Computed values

Task: estimate the PET-MAD-S 1.6 (machine-learned potential) result for AgCuPdSn (Pmn2₁).
Answer: volume of the conventional unit cell (Z = 2) 129.7 Å³

Task: estimate the WC result for Ti2MoAl (P4/mmm).
Answer: volume of the conventional unit cell 63.48 Å³ and number of formula units Z 1